DFT results

Q: What does r2SCAN meta-GGA give for Sc6SiS5 (C2/m)?
A: The unit cell volume (Z = 2) is 437.0 Å³.

Task: estimate the AM05 result for CsBi3Se5 (Pnma).
Answer: unit cell volume (36 atoms) 1190 Å³ and volume per atom 33.05 Å³

Q: What does DFT-LDA give for Ag<sub>3</sub>Pt (Pm-3m, #221)?
A: The unit cell volume (4 atoms) is 62.54 Å³ and the volume per atom is 15.64 Å³.

Task: estimate the r2SCAN+rVV10 result for K<sub>3</sub>Mo<sub>2</sub>O<sub>7</sub> (I4/mmm, #139).
Answer: unit cell volume 322.1 Å³ and number of formula units Z 2

Q: What does r2SCAN meta-GGA give for Ni<sub>7</sub>PdRh<sub>2</sub> (P-1, #2)?
A: The unit cell volume (Z = 1) is 118.3 Å³.

Q: What does PET-MAD-S 1.6 (machine-learned potential) give for As<sub>2</sub>GaSc (R-3m, #166)?
A: The unit cell volume (hexagonal axes) is 238.0 Å³ and the number of formula units Z is 3.

Task: estimate the GGA-PBE result for Cu<sub>2</sub>NiRu (R3m, #160).
Answer: unit cell volume (hexagonal axes) 148.1 Å³ and number of formula units Z 3

Q: What does GGA-PBEsol give for BiUTaO6 (P-1)?
A: The unit cell volume (18 atoms) is 237.4 Å³.

Task: estimate the r2SCAN+rVV10 result for SnSe2 (I4/mmm).
Answer: unit cell volume (Z = 4) 288.9 Å³

Task: estimate the r2SCAN meta-GGA result for Hf2Nb2N3 (Imm2).
Answer: unit cell volume 176.0 Å³ and number of formula units Z 2

Task: estimate the r2SCAN meta-GGA result for GaMg<sub>4</sub>Pb (Imma, #74).
Answer: unit cell volume 1170 Å³ and number of atoms in the cell 48

Task: estimate the r2SCAN+U result for Cs2Cu(CO3)2 (Fdd2).
Answer: unit cell volume (Z = 8) 1537 Å³

Q: What does r2SCAN meta-GGA give for AgGaS<sub>4</sub>Zn<sub>2</sub> (C2, #5)?
A: The unit cell volume (Z = 2) is 327.6 Å³.

Q: What does GGA-PBEsol give for LaIrSiN (P4/nmm)?
A: The unit cell volume (8 atoms) is 130.2 Å³.

Q: What does r2SCAN meta-GGA give for Co<sub>4</sub>PbTh (I-4m2, #119)?
A: The unit cell volume (Z = 2) is 197.3 Å³.

Q: What does HSE06 hybrid DFT give for Al<sub>4</sub>MnP<sub>4</sub>Se (R3m, #160)?
A: The unit cell volume (hexagonal axes) is 641.7 Å³ and the number of atoms in the cell is 30.

Task: estimate the r2SCAN+U result for KMnHP3O10 (C2/c).
Answer: unit cell volume (64 atoms) 869.8 Å³

Q: What does GGA-PBEsol give for MgGeN2O8 (C2/m)?
A: The unit cell volume is 227.9 Å³ and the number of atoms in the cell is 24.

Q: What does rev-vdW-DF2 give for B<sub>6</sub>Y (Pm-3m, #221)?
A: The unit cell volume is 68.31 Å³ and the number of atoms in the cell is 7.

Task: estimate the GGA-PBEsol result for KIrS2 (P-3m1).
Answer: unit cell volume (4 atoms) 79.92 Å³

Q: What does rev-vdW-DF2 give for AsAu<sub>2</sub>Ca<sub>2</sub>P (C2/m, #12)?
A: The unit cell volume (24 atoms) is 521.8 Å³.

Q: What does r2SCAN+rVV10 give for In<sub>2</sub>MgSe<sub>4</sub> (I-4, #82)?
A: The unit cell volume (14 atoms) is 394.0 Å³ and the volume per atom is 28.14 Å³.

Q: What does PET-MAD (a learned potential that was trained on r2SCAN), at its own relaxed structure and not DFT's give for Cu3Au-type Pt<sub>3</sub>Sc?
A: The unit cell volume (Z = 1) is 63.08 Å³.

Task: estimate the PET-MAD-S 1.6 (machine-learned potential) result for AlKMo<sub>2</sub>O<sub>8</sub> (P-3m1, #164).
Answer: unit cell volume 188.6 Å³ and number of atoms in the cell 12